Simulation summary

r2SCAN run on (110)-oriented orthorhombic CdZn3O4 surface (Pmn21), terminated by CdO over ZnO finished: calculated band gap energy at the crystal face = 0.79 eV
r2SCAN run on (110)-oriented tetragonal Cu2Te2O5Cl2 surface (P-4), terminated by O over Cl finished: calculated band gap energy at the crystal face = 1.52 eV
r²SCAN+rVV10 run on (010)-oriented orthorhombic NaGaBr4 surface (Pnma), terminated by half a plane of Br over NaGaBr2 finished: calculated band gap energy at the crystal face = 4.04 eV